First-principles data

Q: What does HSE give for Nd2Te5 in Cmcm (remark: 4f levels left out)?
A: The calculated energy gap is 0.00 eV.

Q: What does r²SCAN give for TaNiRuZn in I-4m2?
A: The volume is 13.7 Å³ per atom.

Q: What does GGA-PBEsol give for intermetallic V$_3$MoRu$_2$ in P4/mmm, tetragonal?
A: The elastic stiffness c33 is 445.9 GPa, the elastic stiffness c44 is 99.60 GPa, the intraband plasma frequency ω$_p$ (isotropic average) is 4.045 eV, the unscreened plasma energy in the basal plane is 4.257 eV, the c-axis Drude plasma frequency is 3.583 eV and the ρ × λ (directional average) is 10.49 10⁻¹⁶ Ω m².

Q: What does HSE06 + SOC give for electrons in BaNiC2 in Amm2?
A: The thermoelectric power (TEP) at 600 K with doping of 1e+18 per cubic centimetre is -711 uV/K, the thermoelectric power (TEP) at 600 K with doping of 1e+19 per cubic centimetre is -531 uV/K, the thermoelectric power (TEP) at 600 K with doping of 1e+20 per cubic centimetre is -334 uV/K and the thermoelectric power (TEP) at 600 K with doping of 1e+21 per cubic centimetre is -147 uV/K.